Calculated properties

Within DFT-r2SCAN, Ga3Rh2Sc [Cmcm] is found to have a partial DOS of Sc 3d states at E_F per eV and Sc atom of 0.53, a partial DOS of Rh 4d states at E_F per eV and Rh atom of 0.37, a partial DOS of Ga 4s states at E_F per eV and Ga atom of 0.036 and a partial DOS of Ga 4p states at E_F per eV and Ga atom of 0.23.
Within DFT-r2SCAN, AgPt4Eu [F-43m] is found to have a partial DOS of Eu 5d states at E_F per eV and Eu atom of 0.47, a partial DOS of Eu 4f states at E_F per eV and Eu atom of 2.02, a partial DOS of Pt 5d states at E_F per eV and Pt atom of 0.60 and a partial DOS of Ag 4d states at E_F per eV and Ag atom of 0.024.
Within DFT-r2SCAN, BiSn4Co [C2/c] is found to have a partial DOS of Co 3d states at E_F per eV and Co atom of 0.91, a partial DOS of Sn 5s states at E_F per eV and Sn atom of 0.081, a partial DOS of Sn 5p states at E_F per eV and Sn atom of 0.35, a partial DOS of Bi 6s states at E_F per eV and Bi atom of 0.045 and a partial DOS of Bi 6p states at E_F per eV and Bi atom of 0.52.
MnSiTe3 [R-3] was studied in r2SCAN+rVV10, where its partial DOS of Mn 3d states at E_F per eV and Mn atom equals 0.29, its partial DOS of Si 3p states at E_F per eV and Si atom equals 0.062, its partial DOS of Te 5s states at E_F per eV and Te atom equals 0.007 and its partial DOS of Te 5p states at E_F per eV and Te atom equals 0.48.
InPd14Ti [P4/mmm] was studied in DFT-r2SCAN, where its partial DOS of Ti 3d states at E_F per eV and Ti atom equals 0.44, its partial DOS of Pd 4d states at E_F per eV and Pd atom equals 0.82, its partial DOS of In 5s states at E_F per eV and In atom equals 0.084 and its partial DOS of In 5p states at E_F per eV and In atom equals 0.28.
CuBaSb [P-6m2] was studied in r2SCAN+rVV10, where its partial DOS of Ba 5d states at E_F per eV and Ba atom equals 0.12, its partial DOS of Cu 3d states at E_F per eV and Cu atom equals 0.002, its partial DOS of Sb 5s states at E_F per eV and Sb atom equals 0.001 and its partial DOS of Sb 5p states at E_F per eV and Sb atom equals 0.027.
Within DFT-r2SCAN, Zn2Ni5La2 [R-3m] is found to have a partial DOS of La 5d states at E_F per eV and La atom of 0.50, a partial DOS of La 4f states at E_F per eV and La atom of 0.064, a partial DOS of Ni 3d states at E_F per eV and Ni atom of 0.44 and a partial DOS of Zn 3d states at E_F per eV and Zn atom of 0.014.
IrNb8 [I4/mmm] was studied in DFT-r2SCAN, where its partial DOS of Nb 4d states at E_F per eV and Nb atom equals 0.70 and its partial DOS of Ir 5d states at E_F per eV and Ir atom equals 0.31.
Within DFT-r2SCAN, Rh5VTi2 [Pbam] is found to have a partial DOS of Ti 3d states at E_F per eV and Ti atom of 0.34, a partial DOS of V 3d states at E_F per eV and V atom of 1.15 and a partial DOS of Rh 4d states at E_F per eV and Rh atom of 0.39.
Within DFT-r2SCAN, YCu2GaAl [Imm2] is found to have a partial DOS of Y 4d states at E_F per eV and Y atom of 0.88, a partial DOS of Cu 3d states at E_F per eV and Cu atom of 0.14, a partial DOS of Ga 4s states at E_F per eV and Ga atom of 0.030, a partial DOS of Ga 4p states at E_F per eV and Ga atom of 0.50 and a partial DOS of Al 3p states at E_F per eV and Al atom of 0.41.
Y2SnS [R3m] was studied in DFT-r2SCAN, where its partial DOS of Y 4d states at E_F per eV and Y atom equals 0.78, its partial DOS of Sn 5s states at E_F per eV and Sn atom equals 0.018, its partial DOS of Sn 5p states at E_F per eV and Sn atom equals 0.38 and its partial DOS of S 3p states at E_F per eV and S atom equals 0.046.
RuCdBa2O6 [C2/m] was studied in DFT-r2SCAN, where its partial DOS of Ba 5d states at E_F per eV and Ba atom equals 0.13, its partial DOS of Cd 4d states at E_F per eV and Cd atom equals 0.021, its partial DOS of Ru 4d states at E_F per eV and Ru atom equals 2.83 and its partial DOS of O 2p states at E_F per eV and O atom equals 0.69.
Within DFT-r2SCAN, ZnPt2Mn [I4/mmm] is found to have a partial DOS of Mn 3d states at E_F per eV and Mn atom of 0.14, a partial DOS of Pt 5d states at E_F per eV and Pt atom of 0.12 and a partial DOS of Zn 3d states at E_F per eV and Zn atom of 0.007.
La3Cu2Zn2Si4 [Immm] was studied in DFT-r2SCAN, where its partial DOS of La 5d states at E_F per eV and La atom equals 0.79, its partial DOS of La 4f states at E_F per eV and La atom equals 0.060, its partial DOS of Cu 3d states at E_F per eV and Cu atom equals 0.10, its partial DOS of Zn 3d states at E_F per eV and Zn atom equals 0.012 and its partial DOS of Si 3p states at E_F per eV and Si atom equals 0.20.
NiTmB4 [Pbam] was studied in DFT-r2SCAN, where its partial DOS of Tm 5d states at E_F per eV and Tm atom equals 0.31, its partial DOS of Ni 3d states at E_F per eV and Ni atom equals 0.68 and its partial DOS of B 2p states at E_F per eV and B atom equals 0.16.
Within DFT-r2SCAN, Co6Ti5Sc [Immm] is found to have a partial DOS of Sc 3d states at E_F per eV and Sc atom of 0.38, a partial DOS of Ti 3d states at E_F per eV and Ti atom of 0.66 and a partial DOS of Co 3d states at E_F per eV and Co atom of 0.18.